First-principles data

Fe2Mo3N6 (P-31m), double counting: fixed, kelvin: 600 by PBEsol+DMFT at 600 K with a fixed double counting, paramagnetic => DMFT-calculated electronic gap of the paramagnet 0.0 eV, largest long-lived local moment along one axis in paramagnetic DMFT 3.2 Bohr magnetons, largest single-axis instantaneous local moment from dynamical mean-field theory 3.35 Bohr magnetons
cubic antiperovskite Ca₃NSb, (111) plane strained biaxially by -1% by DFT-r2SCAN => calculated minimum direct band gap 0.677 eV
AlCr(BO₃)₂ (No. 148), double counting: following, kelvin: 600 by PBEsol+DMFT at 600 K, paramagnetic => paramagnetic bandgap Eg calculated with DMFT 3.5 eV, largest long-lived local moment along one axis in paramagnetic DMFT 3.0 Bohr magnetons, largest single-axis instantaneous local moment from dynamical mean-field theory 3.11 Bohr magnetons
Zr₂Nb₅Zn (No. 123) by DFT-r2SCAN => net magnetization 0.00 μB per atom
Tb₂WB₆ (No. 191) by DFT-PBE => crystallographic density Dx 9.70 g/cm³, energy above the convex hull of competing phases 90 meV per atom, DOS at the Fermi level 0.15 per eV per atom
MoW2 (I4/mmm), on the lattice of NbW2 by WC => electronic density of states near the Fermi level (within about 0.2 eV) 0.534 states/eV per atom, average Fermi velocity 7.002 10⁵ m/s
CsPdF4 (P4/mbm), kelvin: 600 by PBEsol+DMFT on the frontier bands at 600 K, paramagnetic => PM-phase bandgap Eg with the frontier bands treated in DMFT 1.7 eV, screened local moment along a single axis in paramagnetic frontier-band DMFT 1 Bohr magnetons, z component of the instantaneous local moment in frontier-band DMFT 0.99 Bohr magnetons
LiCrTcO₄ (No. 44) by DFT-HSE06 => calculated smallest direct gap 3.22 eV